According to hybrid DFT (HSE06), orthorhombic Ca<sub>2</sub>CeO<sub>4</sub> (Pbam) has an E<sub>f</sub> of -3.17 eV per atom.